First-principles data

crystal	space group	case	functional	remark	result
Ba6TeSe5	C2/m	-	r²SCAN+rVV10	-	4p-projected electron count per Se site in the occupied bands 5.5; VBM-referenced center of mass of the occupied Se 4p partial DOS -0.95 eV
triclinic Mg2Ag2Ga2SeS5	P1	-	PET-OMat-S (machine-learned potential)	-	bulk modulus 54 GPa
PdSb2/4H-SiC(000-1) stack	-	-	r2SCAN meta-GGA	-	specific interface energy γ_i 1.76 J/m²
C16H11ClO	P1	+1% biaxial strain in the (001) plane	rVV10	-	calculated min. direct gap 2.126 eV
orthorhombic In2S3	Cmc21	-	r²SCAN+rVV10	-	upper limit of the phonon spectrum 381 cm-1; zone-center wavenumber ν_LO of the highest longitudinal mode 381 cm-1; average phonon frequency 193 cm-1; Debye temperature θ_D from the average phonon frequency 371 K; largest phonon DOS gap 12 cm-1; zero-point energy correction 36.0 meV atom⁻¹
Y7Te	Cmcm	-	r2SCAN meta-GGA	-	shear modulus G 28.7 GPa; Young's modulus 71.3 GPa; Poisson's ratio 0.24; density 4.90 g/cm3; bulk modulus B 45.7 GPa; Ranganathan–Ostoja-Starzewski anisotropy index 0.20
cubic Ti3TaC4	Pm-3m	-	PBEsol with spin–orbit coupling	-	median phonon energy weighted by contribution to the resistivity at 77 K 20 meV
tetragonal Cs2TlCu2Br7	I4/mmm	-	r²SCAN+rVV10	-	volume 30.1 Å^3/atom
Ba2PdF6(100) covered by V8N(100)	-	-	r²SCAN+rVV10	this method failed a lab check: work of separation	work of separation (WoS) 1.67 J/m²
tetragonal SnF4	I4/mmm	-	r²SCAN+rVV10	-	average frequency weighted by the Sn partial VDOS 217 cm-1; average frequency weighted by the F partial VDOS 310 cm-1
tetragonal VHfS4	I-4	spin polarisation off	WC	-	electronic DOS in a window of about ±0.4 eV centered on the Fermi energy 0.878 states/eV per atom
CaCu2S2	P-3m1	-	DFT (PBEsol)	-	minimum optical phonon frequency ω_min at the Γ point (imaginary modes negative) 77.89 cm-1; average κ_L at 300 K 2.001 W/m-K; κ_L (⊥ c, 300 K) 2.161 W/m-K; c-axis phonon thermal conductivity κ_ph at T = 300 K 1.680 W/m-K; average κ_L at 300 K (isotopically pure) 2.007 W/m-K
SnAs	-	(100)-cut slab, ~8 Å thick	HSE06 hybrid DFT	-	calculated electronic band gap 0.00 eV
orthorhombic TiWB4	Immm	-	r2SCAN meta-GGA	-	nearest-neighbour B–B distance 1.75 Å; Ti–B nearest-neighbor distance 2.36 Å; W–B nearest-neighbor distance 2.37 Å
orthorhombic Sc5Bi2As	Pnma	-	r2SCAN meta-GGA	-	net spin moment with SOC 0.80 μB per formula unit
monoclinic Ba2MnF7	C2/c	-	r²SCAN+U	-	E_f -3.67 eV per atom
Ti6Ni5Cu	P-1	-	r2SCAN meta-GGA	-	net magnetic moment μ 0.00 μ_B/atom
trigonal HgZn3S3Te	P3m1	(11-20)-oriented surface, 6.0 Å thin film	PET-OMat-S (machine-learned potential)	-	surface energy per unit area 0.19 J/m²
Hf3O5(O2)	P21/c	-	r²SCAN+rVV10	-	E_f -3.34 eV per atom
orthorhombic SrZrSe3	Pnma	-	HSE06 with spin–orbit coupling	-	intrinsic electrical conductivity in the a direction divided by the relaxation time at 600 K 0.0046 ×10¹⁸ per Ω m s; intrinsic electrical conductivity in the a direction divided by the relaxation time at 900 K 0.076 ×10¹⁸ per Ω m s; σ_b/τ (undoped, 600 K) 0.0060 ×10¹⁸ per Ω m s; σ_b/τ (undoped, 900 K) 0.11 ×10¹⁸ per Ω m s; intrinsic c-axis conductivity per unit relaxation time (σ_c/τ) at T = 600 K 0.0013 ×10¹⁸ per Ω m s; intrinsic c-axis conductivity per unit relaxation time (σ_c/τ) at T = 900 K 0.020 ×10¹⁸ per Ω m s
hexagonal NdVGe3	P63/mmc	-	r2SCAN meta-GGA	-	bulk modulus 94 GPa
rhombohedral Mg2MnFe3	R-3m	double counting: fixed, bands: pbesol, kelvin: 600	PBEsol+DMFT at 600 K with a fixed double counting, paramagnetic	-	paramagnetic DMFT band gap 0.0 eV; maximum persistent local magnetic moment along one axis in the paramagnetic state (DMFT) 2.96 μ_B; largest instantaneous local magnetic moment along one axis from DMFT 3.27 μ_B
triclinic (NH4)2Zn5(HPO3)6·4H2O	P-1	-	r²SCAN with spin–orbit coupling	-	valence-band spin splitting Δ_v 0.00 meV; spin-splitting coefficient α_VB 0.00 eV Å; conduction band spin-splitting energy 0.00 meV; spin-splitting coefficient α_CB 0.00 eV Å
tetragonal LiZnTiVN4	I-4	-	r2SCAN meta-GGA	-	net magnetic moment μ 0.00 μ_B/atom
Nd3Si2O8Cl	C2/c	-	r2SCAN meta-GGA	-	rms vibrational amplitude of O in the a direction at 298 K 0.092 Å; b-axis RMS displacement of O at 298 K 0.083 Å; rms displacement of O along c at 298 K 0.081 Å; rms vibrational amplitude of Cl in the a direction at 298 K 0.096 Å; b-axis RMS displacement of Cl at 298 K 0.100 Å; rms displacement of Cl along c at 298 K 0.230 Å
trigonal SiO2(10-10)/AlNbO4(20-1) heterointerface	-	-	r²SCAN+rVV10 with HSE06 band edges	-	ΔE_v (SiO2 relative to AlNbO4) -1.81 eV; ΔE_c (SiO2 relative to AlNbO4) 0.938 eV
monoclinic C7H6N4Zn	C2/c	-	r²SCAN+rVV10	-	avg. Bader charge (Zn) 1.25 e; avg. Bader charge (C) 0.26 e; avg. Bader charge (N) -0.86 e; avg. Bader charge (H) 0.06 e
orthorhombic YAu2Zn5	Immm	(001) in-plane biaxial strain of +1.5%, no out-of-plane cell relaxation	r2SCAN meta-GGA	-	electronic DOS in a window of about ±0.2 eV centered on the Fermi energy 0.355 states/eV per atom; strain-induced change in total energy 4.479 meV atom⁻¹; average in-plane normal stress (+ tensile, − compressive) 2.694 GPa
trigonal RbTlTeCl6	P-31c	-	r²SCAN+rVV10	-	hull distance 73 meV atom⁻¹; E_coh 2.73 eV per atom; density 3.52 g/cm3; formation enthalpy with spin-orbit coupling -1.195 eV per atom
tetragonal MgBeSe2	I-42d	300 K	r2SCAN meta-GGA	-	frequency ω at which the normalized cumulative κ_L reaches 50% 59 cm-1; frequency ω at which the normalized cumulative κ_L reaches 90% 133 cm-1
orthorhombic NaCuS2	Cccm	-	r2SCAN meta-GGA	-	E_f -0.55 eV per atom
tetragonal Sr6AgAl	I4/mmm	-	r2SCAN meta-GGA	-	E_coh 2.24 eV per atom; density 3.20 g/cm3